Computed values

According to r²SCAN, SrMg9Pd2 (I41/amd) has a conventional cell volume of 1070 Å³ and a number of formula units Z of 4.
At the MACE-MPA-0 (machine-learned potential) level, FeCo5Ge2 (I4/mmm) shows a conventional cell volume of 184.3 Å³, a number of atoms in the cell of 16 and a volume per atom of 11.52 Å³.